Calculated properties

crystal	space group	case	theory	remark	solution energy at the solubility limit [eV]	volume change of the host lattice [Å³ per solute atom]	magnetic moment m of the solute [μ_B]
perovskite SrIrO3	Pnma	dilute Cu solute	r2SCAN	it replaces Ir	-0.33	0.2	0.5